Calculated properties

FeCo5Ga2 [I4/mmm] by r²SCAN+rVV10 => energy of formation -0.1 eV per atom
WFe₃Ni₄ [I4/mmm] by PBEsol+DMFT => calculated band gap 0.0 eV
CHN₅Te₃ [Cc] by rVV10 => volume 18 Å³ per atom
AlTaNi₂ [P4/mmm] by SevenNet-l3i5 (machine-learned potential) => volume 13 Å³ per atom
Ba₂MnAlS₅ [Cmc2₁] by r²SCAN+rVV10 => volume 24 Å³ per atom
Cd₂InAl₃O₈ [R3̄m] by r2SCAN => lowest optical phonon at the zone centre (negative if imaginary) 131.7 cm⁻¹, mean lattice thermal conductivity at 300 K 13.19 W/(m K), lattice thermal conductivity across the c axis at 300 K 11.41 W/(m K), lattice thermal conductivity along the c axis at 300 K 16.74 W/(m K), mean lattice thermal conductivity at 300 K with a single isotope of each element 13.42 W/(m K)
La₃NpO₇ [P1̄] by HSE06 => calculated band gap 3.2 eV
MnGa3 [P42/mnm] by r2SCAN => energy of formation -0.1 eV per atom